ordered Mg0.75Hg0.25S (space group P-43m) by PET-OMAD-S (machine-learned potential) -> polycrystalline longitudinal sound velocity 4.681 km/s, polycrystalline shear wave velocity 2.141 km/s, Debye temperature from elastic constants 252.1 K